Calculated properties

Pu2NaF7 (#166) / r2SCAN+U / unit-cell volume (hexagonal axes, Z = 3) 475.2 Å³
In2SnI6 (R3) / rev-vdW-DF2 / cell volume (hexagonal axes) 1160 Å³ / number of formula units Z 3
Ni4Co4AsP3 (#107) / r2SCAN+SOC / unit cell volume 270.4 Å³ / number of formula units Z 2 / volume per atom 11.27 Å³
PbAgNi2 (#139) / DFT-PBEsol / unit-cell volume (8 atoms) 118.7 Å³
ordered Cd0.5Hg0.5S0.5Se0.5 (#156) / PET-OMAD-S (machine-learned potential) / volume of the unit cell (4 atoms) 106.8 Å³
BeCr2B2 (#127) / DFT-PBE / volume of the unit cell (10 atoms) 83.10 Å³ / volume per atom 8.310 Å³
MgHg2SSe2 (Immm) / DFT-r2SCAN / unit-cell volume (12 atoms) 264.9 Å³ / volume per atom 22.08 Å³
Ti5ZnGa2 (I4/mmm) / PET-OMAD-S (machine-learned potential) / cell volume 245.3 Å³ / number of formula units Z 2
InHg2AuS4 (#8) / AM05 / conventional cell volume 401.8 Å³ / number of atoms in the cell 16
Ba2CeMnO5 (Cmc21) / r2SCAN+U / unit cell volume (36 atoms) 598.0 Å³
MgPb4S3Se2 (#107) / DFT-r2SCAN / unit cell volume 527.1 Å³ / number of atoms in the cell 20
CdMg2S3 (#9) / DFT-PBEsol / cell volume V (Z = 4) 557.4 Å³
ordered Si0.25Ge0.75 (#187) / AM05 / cell volume V 178.4 Å³ / number of atoms in the cell 8
MgGeN2 (#14) / DFT-PBE / volume of the conventional unit cell (Z = 4) 208.1 Å³
ZnFe8Nb3 (#156) / PET-OMat-S (machine-learned potential) (remark: not the ground state) / volume of the unit cell 153.6 Å³ / number of formula units Z 1 / volume per atom 12.80 Å³
MoZrHfN2 (#8) / MACE-MPA-0 (machine-learned potential) / unit cell volume (Z = 4) 263.9 Å³